Simulation summary

Crystal & Theory & Remark & Result \\
\hline
C2/c SrGeO3(10-1) on Pnnm CaBr2(100) & r2SCAN+rVV10 & - & separation work 0.773 J/m2; shortest distance across the interface 2.25 Å; interfacial dipole energy -1.72 eV \\
cubic antiperovskite Ca$_{3}$PN (110)/orthorhombic perovskite BaTiO$_{3}$ (010) stack & r2SCAN+rVV10 & - & separation work 0.81 J/m2; shortest distance across the interface 2.22 Å \\
orthorhombic CaSO$_{4}$ (100)/monoclinic CuNbO$_{3}$ (110) stack & r2SCAN+rVV10 & - & separation work 0.894 J/m2; shortest distance across the interface 2.20 Å; interfacial dipole energy -0.349 eV \\
orthorhombic CuSe$_{2}$ (101)/zircon-type HfSiO$_{4}$ (100) stack & r2SCAN+rVV10 & this method failed a lab check: work of separation & separation work 0.59 J/m2 \\